Compound, Symmetry, Theory, Calculated least direct gap [eV], Calculated band gap with spin-orbit coupling [eV]
ordered In₁.₈₇₅Ga₀.₁₂₅O₃, "R3̄, No. 148", HSE06, 2.65, 2.63